crystal & symmetry & functional & remark & result \\
\hline
Pt & Fm-3m & CHGNet 0.3.0 (machine-learned potential) & - & volume of the conventional unit cell 62.87 Å³; number of atoms in the cell 4 \\
C5H10N10O2 & P-1 & rVV10 & doubtful: the cell isn't fully relaxed & volume of the conventional unit cell (54 atoms) 547.9 Å³ \\
VHf$_2$S$_4$Te$_2$ & C2/m, No. 12 & rVV10 & - & volume of the conventional unit cell 456.4 Å³; number of atoms in the cell 18 \\
Ca$_2$Zn$_2$In intermetallic & Immm, No. 71 & r²SCAN+SOC & - & volume of the conventional unit cell (Z = 2) 241.3 Å³ \\
C$_7$H$_8$S & P2$_1$, No. 4 & rVV10 & - & volume of the conventional unit cell 324.7 Å³; number of atoms in the cell 32 \\
In4SnSe8 & R3m & r²SCAN+rVV10 & - & volume of the conventional unit cell (hexagonal axes, 39 atoms) 1047 Å³ \\
Zr$_6$NiBi$_2$ intermetallic & P-62m, No. 189 & PET-OMat-S (machine-learned potential) & - & volume of the conventional unit cell (9 atoms) 200.6 Å³ \\
Sb$_2$OSe$_2$ & Cmc2$_1$, No. 36 & PBEsol & - & volume of the conventional unit cell (Z = 4) 455.4 Å³ \\
Ag$_4$Au$_4$Al intermetallic & Cm, No. 8 & PET-MAD-S 1.6 (machine-learned potential) & - & volume of the conventional unit cell (Z = 2) 311.8 Å³; volume per atom 17.32 Å³ \\
Ta$_2$CSb$_2$ & R-3m, No. 166 & rVV10 & - & volume of the conventional unit cell (hexagonal axes, 15 atoms) 303.8 Å³ \\
scandium palladium silicide (ScPdSi) & P-62m, No. 189 & r²SCAN+rVV10 & - & volume of the conventional unit cell (Z = 3) 145.9 Å³ \\
cubic antiperovskite Na$_3$OCl & - & r2SCAN & - & volume of the conventional unit cell 89.08 Å³; number of atoms in the cell 5; volume per atom 17.82 Å³ \\